First-principles data

r²SCAN gives MgAg4 (space group C2/m, monoclinic) a main component Vzz of the EFG tensor at Mg of -0.15 ×10²¹ V/m², an EFG asymmetry (Mg) of 0.36, a magnitude of CQ(Mg) of 0.699 MHz and a frequency of the uppermost Mg NQR line of 0.205 MHz.